Calculated properties

We ran PBE on CeRu₄P₁₂ [#204] and found that its volume of the conventional unit cell (Z = 2) is 528.7 Å³.